Computed values

formula & symmetry & theory & result \\
\hline
L12 Fe3Pt & Pm-3m & DFT-HSE06 & cell volume V 54.00 Å³; number of formula units Z 1 \\
Nb2Se5 & I4/mmm & DFT-PBEsol & cell volume V (Z = 2) 548.0 Å³ \\
B4P3N & Imm2 & GFN1-xTB (tight binding) & cell volume V 224.9 Å³; number of atoms in the cell 16; volume per atom 14.06 Å³ \\
PdSnBi2 & Cmmm & r2SCAN-L & cell volume V (Z = 2) 223.1 Å³; volume per atom 27.89 Å³ \\
orthorhombic TaWCN & Pmn2_1 & DFT-r2SCAN & cell volume V (8 atoms) 83.74 Å³ \\
K2BeI4 & P21/m & r2SCAN+rVV10 & cell volume V (14 atoms) 528.5 Å³; volume per atom 37.75 Å³ \\
B2 VRu & Pm-3m & HISS & cell volume V 25.94 Å³; number of atoms in the cell 2 \\
tetragonal TaTiC2 & P4/mmm & MACE-MPA-0 (machine-learned potential) & cell volume V (Z = 1) 42.69 Å³; volume per atom 10.67 Å³ \\
tetragonal SrCa3Cu2Sb2 & P-4m2 & DFT-r2SCAN & cell volume V 213.8 Å³; number of formula units Z 1 \\
Li2Pb & Cmcm & DFT-PBEsol & cell volume V (Z = 4) 238.9 Å³ \\
HfTiSe4 & P21/m & DFT-r2SCAN & cell volume V 264.6 Å³; number of formula units Z 2 \\
monoclinic MoRu2 & C2/c & SOGGA & cell volume V 166.5 Å³; number of formula units Z 4 \\
CaCuInP2 & P3m1 & DFT-HSE06 & cell volume V (Z = 1) 104.5 Å³ \\
Ga2AlSb3 & Imm2 & DFT (LDA) & cell volume V 335.9 Å³; number of atoms in the cell 12; volume per atom 27.99 Å³ \\
hexagonal Ta4Mo3 & P6/mmm & DFT-r2SCAN & cell volume V (7 atoms) 122.0 Å³; volume per atom 17.43 Å³ \\
rhombohedral Cd3Zn4Te7 & R3m & Stillinger-Weber (force field) & cell volume V (hexagonal axes) 1287 Å³; number of formula units Z 3 \\
gamma-CuBr & - & GFN1-xTB (tight binding) & cell volume V (Z = 4) 196.0 Å³ \\
Sb3SeI7 & P3m1 & r2SCAN+rVV10 & cell volume V (Z = 1) 424.7 Å³; volume per atom 38.61 Å³ \\
monoclinic ordered Ta0.5Nb0.5As & Cm & PET-OMat-S (machine-learned potential) & cell volume V 426.1 Å³; number of atoms in the cell 24 \\
monoclinic MgGa2GeO6 & C2/c & DFT-r2SCAN & cell volume V (40 atoms) 416.8 Å³ \\
tetragonal ScPb2SbO6 & P4/mmm & MACE-MPA-0 (machine-learned potential) & cell volume V 138.4 Å³; number of formula units Z 1; volume per atom 13.84 Å³ \\
orthorhombic BaHfSeS2 & Pnma & DFT-r2SCAN & cell volume V 511.8 Å³; number of formula units Z 4 \\
monoclinic PSI3 & P2_1/m & r2SCAN+D4 & cell volume V (Z = 2) 409.8 Å³ \\
trigonal ZnSnP2 & P-3m1 & DFT-PBEsol & cell volume V (Z = 6) 528.0 Å³ \\
orthorhombic Zr2Te5 & Pmma & r2SCAN+rVV10 & cell volume V (Z = 2) 465.4 Å³ \\
trigonal Cd2ZnTe3 & P3m1 & Stillinger-Weber (force field) & cell volume V (Z = 1) 191.7 Å³; volume per atom 31.95 Å³ \\
CuMnSb & I-4m2 & SevenNet-l3i5 (machine-learned potential) & cell volume V 112.6 Å³; number of atoms in the cell 6 \\
orthorhombic Ta3Nb3Mo2WMn3 & Imm2 & MACE-MPA-0 (machine-learned potential) & cell volume V 379.2 Å³; number of formula units Z 2 \\
trigonal Zr2S3Te & P3m1 & rev-vdW-DF2 & cell volume V 146.4 Å³; number of formula units Z 1; volume per atom 24.40 Å³ \\
monoclinic HfSn3O8 & P2/m & MACE-MPA-0 (machine-learned potential) & cell volume V 151.1 Å³; number of formula units Z 1 \\
orthorhombic NiAgC4N4 & Cmcm & PET-OMat-S+D3(BJ) (machine-learned potential) & cell volume V (Z = 4) 648.6 Å³; volume per atom 16.21 Å³ \\
CsCl-type LiAg & Pm-3m & DFT-PBE & cell volume V (2 atoms) 32.03 Å³ \\